Computed values

NdCdGa in P-62m was studied in r2SCAN meta-GGA, where its principal component of the electric field gradient at the cadmium site equals -3.58 ×10²¹ V/m² and its EFG asymmetry (Cd) equals 0.72.
Within r2SCAN meta-GGA, RbMg4Tl5 in P4/mmm is found to have a real part ε1 of the complex permittivity for 633 nm light of -21 and an imaginary part of the dielectric constant at a wavelength of 633 nm of 8.8.
La2Ag3Zn2 in Cmcm was studied in r2SCAN meta-GGA, where its DOS at EF equals 0.71 per eV per atom.
Within r2SCAN+U+rVV10, (H3O)2LiTiF6 in C2/m is found to have an E above hull of 40 meV per atom and a crystallographic density Dx of 2.32 g/cc.
MnCu7 in Fm-3m (at 600 K) was studied in r2SCAN meta-GGA, where its median mean free path of heat-carrying phonons equals 2.9 nm, its κ-weighted median phonon speed equals 2.3 km s⁻¹ and its τ_median of heat-conducting phonons equals 1.3 ps.
Within r2SCAN+rVV10, SrSnO3(001) (orthorhombic perovskite type) covered by Rh(001) (remark: this method failed a lab check: a work of adhesion's change between two substrates) is found to have a work of separation of 2.28 J/m2, a work of adhesion (capped at twice the metal surface energy) of 2.28 J/m2 and an equilibrium contact angle of 105 deg.
Within HSE06 hybrid DFT, Fe2(PO4)Cl in C2/c is found to have a theoretical energy gap of 3.6 eV.
Within r2SCAN+rVV10 shifted to the HSE06 gap, C4H12Cl4S2Sn in P21/c is found to have a direct absorption onset at α = 1 μm⁻¹ of 4.13 eV, a theoretical optical absorption onset relative to Eg of 0.30 eV, a direct absorption onset at α = 10 μm⁻¹ of 4.40 eV, a direct-transition absorption coefficient α(589 nm) of 0.00 per μm and a η_max of an ideal 0.5 μm thick solar cell (direct transitions only) of 0.0 %.
Ag2MgP2S6 in C2/c (absolute temperature 300 K) was studied in r2SCAN+rVV10, where its median group velocity vg of the heat carriers in the most thermally resistive direction equals 1.3 km s⁻¹ and its median τph (heat carriers, lowest-κ direction) equals 9.6 ps.
Within r2SCAN+rVV10, CuSbS in Pnma is found to have an atomic volume of 22 Å^3/atom.
Within r2SCAN shifted to the HSE06 gap, lithium metatantalate in Cmcm is found to have a direct absorption onset at α = 1 μm⁻¹ of 4.63 eV, a theoretical optical absorption onset relative to Eg of 0.47 eV, a direct absorption onset at α = 10 μm⁻¹ of 4.87 eV, a direct-transition absorption coefficient α(589 nm) of 0.00 per μm and a η_max of an ideal 0.5 μm thick solar cell (direct transitions only) of 0.0 %.
Within r2SCAN+U, Na2SrVO(PO4)2 in Pnma is found to have a magnetic moment per atom of 0.1 Bohr magnetons per atom.
Within r2SCAN+rVV10, SrNpBr6 in C2/m is found to have an E above hull of 17 meV per atom, a cohesion energy of 3.86 eV/atom, a crystallographic density Dx of 4.63 g/cc and a DFT+SOC formation energy of -1.886 eV/atom.
Free carriers (electrons) in GeSi7 in P-43m was studied in r2SCAN + spin-orbit coupling (remark: The undoped crystal's own electrons and holes change the coefficient by 10 μV/K or more up to 10¹⁸ per cm³ at 600 K and up to 10¹⁹ at 900 K, and the second set's often at heavier doping and lower temperature too. Those values, of which some even have their sign reversed, hang on the gap, and on giving electrons and holes the same relaxation time. r2SCAN usually makes a gap too narrow. HSE06 gives these bands a gap of 0.94 eV), where its S (600 K, doping 1e+18 cm⁻³) equals -472 μV K⁻¹, its S (600 K, doping 1e+19 cm⁻³) equals -326 μV K⁻¹, its S (600 K, doping 1e+20 cm⁻³) equals -177 μV K⁻¹ and its S (600 K, doping 1e+21 cm⁻³) equals -84 μV K⁻¹.
Ni2AlB2 in Cmmm was studied in r2SCAN meta-GGA (remark: doubtful: it includes the strain energy of another functional's geometry), where its enthalpy of formation equals -0.2 eV/atom.
A nitrogen dopant on an oxygen site in Sc3GaO6 in R-3 (frac. coords [0.03, 0.21, 0.4], Wyckoff symbol 18f) was studied in r2SCAN with HSE06 band edges, where its ZPL (e⁻ capture at q = 0) equals 4.03 eV.
Within r2SCAN + spin-orbit coupling, Ag3PO4 in C2/c (remark: The undoped crystal's own electrons and holes change the coefficient by 10 μV/K or more up to 10¹⁸ per cm³ at 600 K and up to 10¹⁹ at 900 K, and the second set's often at heavier doping and lower temperature too. Those values, of which some even have their sign reversed, hang on the gap, and on giving electrons and holes the same relaxation time. r2SCAN usually makes a gap too narrow. HSE06 gives these bands a gap of 1.76 eV) is found to have an undoped Seebeck coefficient along the best-conducting direction at 600 K of -364 μV K⁻¹, an undoped Seebeck coefficient along the best-conducting direction at 900 K of -290 μV K⁻¹, a Seebeck coeff. (intrinsic, 2nd most conductive direction, 600 K) of -419 μV K⁻¹, a Seebeck coeff. (intrinsic, 2nd most conductive direction, 900 K) of -330 μV K⁻¹, a Seebeck coefficient S of the undoped material at 600 K along the principal axis of lowest conductivity of -338 μV K⁻¹ and a Seebeck coefficient S of the undoped material at 900 K along the principal axis of lowest conductivity of -283 μV K⁻¹.
La3MoO7 in P212121 was studied in r2SCAN+U, where its √⟨u²⟩ per Cartesian component for La at 298 K equals 0.075 angstrom, its √⟨u²⟩ per Cartesian component for Mo at 298 K equals 0.062 angstrom and its √⟨u²⟩ per Cartesian component for O at 298 K equals 0.093 angstrom.
Free carriers (electrons) in BiInS in C2/m was studied in HSE06 + spin-orbit coupling, where its S (600 K, doping 1e+18 cm⁻³) equals -300 μV K⁻¹, its S (600 K, doping 1e+19 cm⁻³) equals -221 μV K⁻¹ and its S (600 K, doping 1e+20 cm⁻³) equals -83 μV K⁻¹.
SrCeAgSe2S in Cmcm was studied in r2SCAN+rVV10, where its E above hull equals 13 meV per atom, its cohesion energy equals 4.79 eV/atom and its crystallographic density Dx equals 5.68 g/cc.
Within r2SCAN meta-GGA, YZn4Ga3 in P4/mmm is found to have a Fermi-level DOS projected onto Y 4d orbitals (per eV per Y atom) of 0.42, a Fermi-level DOS projected onto Zn 3d orbitals (per eV per Zn atom) of 0.010, a Fermi-level DOS projected onto Ga 4s orbitals (per eV per Ga atom) of 0.030 and a Fermi-level DOS projected onto Ga 4p orbitals (per eV per Ga atom) of 0.27.
Hf2PdZnGe2 in Pmc21 was studied in r2SCAN meta-GGA, where its real part ε1 of the complex permittivity for 633 nm light equals 5.5 and its imaginary part of the dielectric constant at a wavelength of 633 nm equals 23.
Within HSE06 hybrid DFT, a random solid solution of Y0.5Bi0.5F3 in Pnma is found to have a theoretical energy gap of 6.8 eV.
Within HSE03, MgCu4P2 in P42/mnm is found to have an atomic volume of 14 Å^3/atom.